DFT results

FePdNi4 (C2/m) by DFT (PBEsol) => unit cell volume (Z = 2) 135.4 Å³
HfWN2 (P-6m2) by rSCAN => unit cell volume 43.14 Å³, number of formula units Z 1
Cs2Pd3S4 (Fmmm) by PET-MAD-S 1.6 (machine-learned potential) => unit cell volume (36 atoms) 965.2 Å³
SrGe (P2_12_12_1) by DFT (PBEsol) => unit cell volume 442.1 Å³, number of atoms in the cell 16
CaZn3Al2 (P6/mmm) by DFT (r2SCAN) => unit cell volume 322.4 Å³, number of formula units Z 3
Cd8Ga7AlP8S8 (P1) by r²SCANh => unit cell volume 716.5 Å³, number of atoms in the cell 32
Ga2B4N3P3 (Amm2) by PBE+D3(BJ) => unit cell volume 338.5 Å³, number of atoms in the cell 24
SmYGeI2 (P3m1) by r²SCAN+rVV10 => unit cell volume 166.6 Å³, number of formula units Z 1